Simulation summary

## L12 TiRh3
MS2 results
volume of the conventional unit cell (Z = 1): 55.28 Å³

## LaAuO (P4/nmm)
GGA-PBE results
volume of the unit cell: 126.0 Å³
number of formula units Z: 2

## Co3PtSe4S4 (C2/m)
r2SCAN+rVV10 results
volume of the conventional unit cell: 409.1 Å³
number of atoms in the cell: 24

## Ca3CrN3 (P63/m)
r²SCAN results
unit cell volume: 227.9 Å³
number of formula units Z: 2
volume per atom: 16.28 Å³

## PbBi2O6 (P-31m)
SCAN results
unit cell volume (9 atoms): 143.7 Å³
volume per atom: 15.97 Å³

## HfWZn4 (F-43m)
LDA results
volume of the unit cell: 336.9 Å³
number of atoms in the cell: 24

## lithium gallate (LiGaO2) (P63/mmc)
r²SCAN results
conventional cell volume (8 atoms): 86.47 Å³
volume per atom: 10.81 Å³

## PdSnF6 (R-3m)
N12 results
cell volume (hexagonal axes): 310.1 Å³
number of formula units Z: 3

## β-SnS (Cmcm)
GGA-PBE results
unit-cell volume: 200.6 Å³
number of atoms in the cell: 8

## Ni5Al4Ge (P4/mmm)
MS-B86bl results
volume of the unit cell: 119.9 Å³
number of atoms in the cell: 10

## In2Ga3As2Sb3 (R3m)
r2SCAN0 results
volume of the conventional unit cell (hexagonal axes, 30 atoms): 846.1 Å³

## cubic ruthenium tetroxide
r2SCAN+rVV10 results
unit cell volume: 564.8 Å³
number of atoms in the cell: 40

## ZrV2O4 (Imma)
r²SCAN results
unit cell volume (Z = 4): 292.9 Å³

## ScFeSb (P63mc)
TM results
remark: doubtful
volume of the conventional unit cell (Z = 2): 108.8 Å³

## Sn2Sb2O6(C2O4) (C2/m)
r2SCAN+U+rVV10 results
volume of the unit cell (Z = 2): 478.1 Å³

## Sr4Al5Sn (Amm2)
GGA-PBEsol results
unit cell volume (Z = 2): 590.7 Å³

## Ba2Sb2AsP3 (P1)
r²SCAN results
unit cell volume: 229.2 Å³
number of atoms in the cell: 8

## 4H-silver
r²SCAN results
unit cell volume: 69.26 Å³
number of atoms in the cell: 4

## Nb3AlC2 (P63/mmc)
GGA-PBE results
unit cell volume (Z = 2): 163.5 Å³

## KBiZr2O6 (R3)
PET-MAD-S 1.6 (machine-learned potential) results
volume of the unit cell (hexagonal axes, Z = 3): 430.2 Å³

## ZnFe4GaO8 (R3m)
r2SCAN+U results
cell volume (hexagonal axes): 449.0 Å³
number of formula units Z: 3
volume per atom: 10.69 Å³

## Y3MgAg (Cmcm)
r²SCAN results
unit-cell volume (Z = 4): 546.4 Å³

## Mn2WO7 (C2/m)
r2SCAN+U+rVV10 results
unit-cell volume: 478.8 Å³
number of atoms in the cell: 40

## NaPd2AlO6 (C2/m)
r2SCAN+rVV10 results
volume of the unit cell (Z = 2): 247.8 Å³

## NaPbTiRuO6 (Cm)
r2SCAN+rVV10 results
volume of the conventional unit cell (Z = 2): 230.8 Å³

## In2BPSb2 (Imm2)
GGA-PBE results
cell volume V: 319.8 Å³
number of atoms in the cell: 12
volume per atom: 26.65 Å³

## CsPbMn2Cl8 (P-3)
r2SCAN+U+rVV10 results
conventional cell volume (Z = 1): 345.0 Å³

## GaAlSb2 (P3m1)
r²SCAN results
cell volume: 116.9 Å³
number of formula units Z: 1
volume per atom: 29.22 Å³

## TaNb5 (Cmmm)
PET-OMat-S (machine-learned potential) results
conventional cell volume: 219.6 Å³
number of atoms in the cell: 12

## HfNbCP (P4/mmm)
GGA-PBEsol results
cell volume: 56.60 Å³
number of formula units Z: 1

## BaBi2 (P21/m)
r2SCAN+rVV10 results
unit cell volume (6 atoms): 224.3 Å³

## BaTaN2 (P4/nmm)
r2SCAN+rVV10 results
volume of the conventional unit cell: 135.4 Å³
number of atoms in the cell: 8
volume per atom: 16.93 Å³